Simulation summary

r2SCAN+U gives K2CrH2F8 (No. 14) a site moments (Cr) of 1.62 μB.
r2SCAN+U predicts that MnPtIrO6 (No. 163) has a site moments (Mn) of 3.95 μB, a site moments (Pt) of -0.08 μB, a site moments (Ir) of -0.85 μB and a site moments (O) of -0.18 μB.
r2SCAN meta-GGA predicts that TiTa14Cr (No. 65) has a site moments (Ti) of -0.78 μB and a site moments (Cr) of 2.39 μB.
r2SCAN+rVV10 predicts that Sr2CePaAs4 (No. 10) has a site moments (Ce) of 0.91 μB.
r2SCAN meta-GGA gives Ni12Pt3Zn (No. 123) a site moments (Zn) of -0.04 μB.
r2SCAN meta-GGA gives EuMg(CO3)2 (No. 148) a site moments (Eu) of 6.79 μB.
r2SCAN+rVV10 predicts that La2MnSb4 (No. 115) has a site moments (La) of 0.07 μB and a site moments (Mn) of 4.07 μB.
r2SCAN meta-GGA gives WMnPd14 (P4/mmm) a site moments (W) of -0.15 μB and a site moments (Mn) of 4.15 μB.